InTiSbO6 in P-31c was studied in r²SCAN, where its B_0 equals 177 GPa.